{"formula": "linarite (PbCu(SO4)(OH)2)", "xc": "r2SCAN+rVV10", "vibrational entropy at 50 K [J/(mol K)]": 28, "vibrational entropy at 100 K [J/(mol K)]": 72, "vibrational entropy at 200 K [J/(mol K)]": 146, "vibrational entropy at 298 K [J/(mol K)]": 207, "vibrational entropy at 600 K [J/(mol K)]": 345, "vibrational entropy at 1000 K [J/(mol K)]": 465}